First-principles data

We ran r2SCAN+rVV10 on Na₃SbSe₃ (#198) and found that its change of the mean refractive index with pressure is 66.31 10⁻³ per GPa, its largest stress-optic coefficient is 27.85 per TPa, its largest acousto-optic figure of merit for longitudinal sound is 124.67 10⁻¹⁵ s³/kg and its largest Brillouin figure n⁷p²/ρv is 1948 10⁻⁹ m² s/kg.